## Pa2MnMgO8 [#5]
r²SCAN results
ΔE to next VB (same spin): 0.05 eV

## 1T-MnLi2O2
r²SCAN+U results
ΔE to next VB (same spin): 0.00 eV

## TaFeSr2O6 [#225]
r²SCAN+U results
ΔE to next VB (same spin): 0.00 eV

## IrBi2LiO6 [#14]
r²SCAN results
ΔE to next VB (same spin): 0.00 eV

## NpNiRa2O6 [#225]
r²SCAN+U results
ΔE to next VB (same spin): 0.11 eV
energy separation between the spin-up and spin-down valence-band maxima: 0.51 eV

## NpPb3Li2Se6 [#12]
r²SCAN+rVV10 results
ΔE to next VB (same spin): 0.12 eV

## VFeO4 [#12]
r²SCAN+U results
ΔE to next VB (same spin): 0.07 eV

## CoSr2O4 [#14]
r²SCAN+U results
ΔE to next VB (same spin): 0.00 eV

## CuMoC2O4NH5 [P-1]
r²SCAN results
ΔE to next VB (same spin): 0.00 eV

## NiZnTl2F6 [#123]
r²SCAN+U results
ΔE to next VB (same spin): 0.00 eV

## Ga2FeSe4 [#82]
r²SCAN results
ΔE to next VB (same spin): 0.78 eV

## Ag3Cl4F [#9]
r²SCAN+rVV10 results
ΔE to next VB (same spin): 0.00 eV

## NaWCl6 [C2/c]
r²SCAN+U+rVV10 results
ΔE to next VB (same spin): 0.66 eV

## Na3PaCl7 [Cm]
r²SCAN+rVV10 results
ΔE to next VB (same spin): 2.21 eV
energy separation between the spin-up and spin-down valence-band maxima: 2.22 eV

## Ir2GaBa5O11 [#62]
r²SCAN results
ΔE to next VB (same spin): 0.00 eV

## Ti2NiO5 [#63]
r²SCAN+U results
ΔE to next VB (same spin): 0.43 eV

## USrLi2Te4 [#10]
r²SCAN+rVV10 results
ΔE to next VB (same spin): 0.18 eV

## UNaK2Te4 [#10]
r²SCAN+rVV10 results
ΔE to next VB (same spin): 0.06 eV

## IrH2Cl6 [C2/c]
r²SCAN+rVV10 results
ΔE to next VB (same spin): 0.11 eV

## RuTlKO4 [#2]
r²SCAN+rVV10 results
ΔE to next VB (same spin): 0.14 eV

## CuC2N8·H2O [C2/c]
r²SCAN results
ΔE to next VB (same spin): 0.03 eV

## MoTlNaBr6 [#163]
r²SCAN+U+rVV10 results
ΔE to next VB (same spin): 0.70 eV

## HfNiBr6 [#163]
r²SCAN+U+rVV10 results
ΔE to next VB (same spin): 0.00 eV

## TcNaF5 [#15]
r²SCAN results
ΔE to next VB (same spin): 0.44 eV

## Sr3O6P [#36]
r²SCAN results
ΔE to next VB (same spin): 0.01 eV

## SnMnK2Te4 [#121]
r²SCAN+rVV10 results
ΔE to next VB (same spin): 0.00 eV

## PuY2CeO8 [#47]
r²SCAN results
ΔE to next VB (same spin): 0.04 eV

## Ag3KRb4F12 [#139]
r²SCAN results
ΔE to next VB (same spin): 0.00 eV

## TcP2O7 [#4]
r²SCAN results
ΔE to next VB (same spin): 0.00 eV

## TaPtCuO6 [#102]
r²SCAN results
ΔE to next VB (same spin): 0.00 eV

## Pd2Cs3Br7 [#139]
r²SCAN+rVV10 results
ΔE to next VB (same spin): 0.00 eV

## GaNiO3 [#2]
r²SCAN+U results
ΔE to next VB (same spin): 0.01 eV